Calculated properties

Crystal & Symmetry & Functional & Result \\
\hline
tetragonal TiAuIn$_2$ & P4/mmm & MS2 & unit cell volume (4 atoms) 74.81 Å³ \\
tetragonal Cs$_2$PtI$_2$Cl$_4$ & I4/mmm & r²SCAN+rVV10 & unit cell volume 581.8 Å³; number of formula units Z 2 \\